According to r²SCAN, orthorhombic InPbNa2F8 (Pmmm, #47) has a unit cell volume (Z = 1) of 155.2 Å³.